{"formula": "tetragonal chromium tantalum fluoride (CrTaF6)", "sg": "#123", "xc": "vdW-DF2", "remark": "another spin order may be lower", "magnetic moment [μB/formula unit]": 2.52}
{"formula": "LiMn2AsO6", "sg": "R3", "xc": "r2SCAN+U", "total magnetic moment [μB per formula unit]": 8.0}
{"formula": "orthorhombic Co-Fe-Cu compound Co3Fe3Cu2", "sg": "#65", "xc": "DFT-PBEsol", "remark": "another spin order may be lower", "total magnetic moment [μB per formula unit]": 12.52}
{"formula": "monoclinic potassium uranium titanium selenide (K2UTiSe4)", "sg": "#10", "xc": "r2SCAN+rVV10", "net moment [μB/formula unit]": 4.0}
{"formula": "tetragonal titanium niobium sulfide (Ti2Nb3S2)", "sg": "#139", "xc": "DFT-r2SCAN", "net magnetic moment per formula unit [μB]": 0.00}
{"formula": "hexagonal manganese cobalt germanide (MnCoGe)", "sg": "#194", "xc": "DFT (LDA)", "magnetic moment [μB/formula unit]": 2.58}
{"formula": "triclinic hafnium tin molybdenum telluride (HfSnMoTe6)", "sg": "#2", "xc": "r2SCAN+rVV10", "remark": "the magnetic order is undecided", "net moment [μB per formula unit]": 0.21}
{"formula": "CuCrCl4F", "sg": "C2/c", "xc": "r2SCAN+U", "total spin moment per formula unit [μB]": 0.00}
{"formula": "hexagonal ReSTe", "sg": "#187", "xc": "PBE+rVV10L", "magnetic moment [μB per formula unit]": 0.20}
{"formula": "trigonal BiTiSbO6", "sg": "#149", "xc": "vdW-DF-cx", "magnetic moment [μB/formula unit]": 0.00}
{"formula": "rhombohedral Cs-Pt-In compound Cs2Pt2In", "sg": "#166", "xc": "r2SCAN+rVV10", "net moment [μB per formula unit]": 0.00}
{"formula": "orthorhombic Th-Zr-Ni compound Th3ZrNi4", "sg": "#25", "xc": "DFT-r2SCAN", "net moment per formula unit [μB]": 0.00}
{"formula": "K2CuSb", "sg": "Cmcm", "xc": "HSEsol", "magnetic moment [μB per formula unit]": 0.00}
{"formula": "triclinic lithium vanadium sulfide (Li7V5S12)", "sg": "#2", "xc": "DFT-r2SCAN", "magnetic moment per formula unit [μB]": 8.00}
{"formula": "B11 TiAu", "sg": "#129", "xc": "DFT-PBE", "net magnetic moment [μB per formula unit]": 0.00}
{"formula": "orthorhombic lithium manganese arsenide (Li7Mn5As6)", "sg": "#21", "xc": "DFT-PBE", "total spin moment per formula unit [μB]": 0.00}
{"formula": "trigonal Li-Ba compound Li8Ba", "sg": "#164", "xc": "DFT-r2SCAN", "net moment per formula unit [μB]": 0.70}
{"formula": "trigonal calcium mercury iron fluoride (CaHgFeF6)", "sg": "#163", "xc": "PBE+U", "total magnetic moment per formula unit [μB]": 0.00}
{"formula": "Sn2SbO6", "sg": "P42/mnm", "xc": "DFT-r2SCAN", "magnetic moment [μB/formula unit]": 0.00}
{"formula": "Cu5Co2PtNi6", "sg": "Cm", "xc": "DFT-r2SCAN", "remark": "another spin order may be lower", "magnetic moment [μB per formula unit]": 7.86}
{"formula": "trigonal InAlTeO6", "sg": "#149", "xc": "DFT-r2SCAN", "total magnetic moment per formula unit [μB]": 0.00}
{"formula": "hexagonal manganese selenide (MnSe)", "sg": "#194", "xc": "PBE+rVV10L", "remark": "not the ground state", "total spin moment [μB/formula unit]": 4.21}
{"formula": "rhombohedral Ni-Ag compound Ni2Ag3", "sg": "#166", "xc": "DFT-r2SCAN", "remark": "doubtful; another spin order may be lower", "net magnetic moment [μB/formula unit]": 1.33}
{"formula": "cubic BaZrO3", "xc": "r2SCANh", "total magnetic moment [μB per formula unit]": 0.00}